Computed values

## Pnma LaScO3(100) on Amm2 BaTiO3(010)
r2SCAN+rVV10 results
ideal work of separation (W_sep): 2.75 J/m2
shortest interatomic distance across the interface: 2.02 Å
dipole-induced potential shift at the interface: -0.0412 eV